Computed values

According to the RPA on a reaction (on r²SCAN's orbitals), monoclinic In2GeI8 (space group C2/m) has an energy to liberate solid I (RPA) of 0.31 eV per I atom.